Computed values

With r²SCAN, we obtain for spinel mercury thioindate a net magnetic moment of 0.00 μB per atom.
With r²SCAN, we obtain for Zr3As2 in Pnma, #62 a density of 6.96 g/cm³, an energy above competing phases of -20 meV/atom, a cohesive energy of 5.76 eV/atom and a states at Fermi level of 0.52 per eV per atom.
With HSE06@PBE, we obtain for ordered Cd0.5Zn0.5S in P3m1, #156 a calculated band gap of 2.27 eV.
Calculations on phase III nitrate of potash with r²SCAN yield a largest coupling of a longitudinal thickness vibration of 14.1 %, a largest longitudinal piezoelectric strain coefficient of 25.9 pC/N, a largest longitudinal piezoelectric stress coefficient of 0.29 C/m², a largest transverse coefficient e31,f of a clamped film of 0.23 C/m², a largest longitudinal piezoelectric voltage coefficient of 636.5 mV m/N and a largest harvesting figure e31,f²/ε of 1.4 GPa.